1. TiSnS2Se2 [Pm], at 2 GPa: r²SCAN+D3(BJ) maximum first-shell bond length around tin 2.645 angstrom, (V − V0)/V0 -5.618 %